Calculated properties

compound  method  smallest cross-interface atomic separation [Å]  interface dipole potential [eV]
CaF2-type NiSi₂(111)/trirutile MgSb₂O₆(001) junction  r²SCAN+rVV10  1.64  -0.30
cubic LuRh₂(100)/M'-type GdTaO₄(001) junction  r²SCAN+rVV10  2.09  -0.60
Pm-3m TmTl(100) on P-43m Cu3VSe4(100)  r²SCAN+rVV10  2.68  -1.14
P63/mmc Ti3Al(10-10) on F-43m ZnTe(110)  r²SCAN+rVV10  2.51  0.0174
P63/m Nb3Se4(10-10) on F-43m GaAs(110)  r²SCAN+rVV10  2.59  -1.30
cubic ScB₁₂(111)/rhombohedral Bi₂Se₃(0001) junction  r²SCAN+rVV10  2.02  0.12
cubic SiC₂N₄(111)/C54 RuAl₂(001) junction  r²SCAN+rVV10  2.01  -0.340
Fm-3m La(100) on P-1 HfZrO4(001) [baddeleyite (001)]  r²SCAN+rVV10  2.41  -0.93